compound	symmetry	method	unit cell volume (Z = 4) [Å³]
cubic Mg2AuSn	F-43m, cubic	PET-MAD-S 1.6 (machine-learned potential)	329.3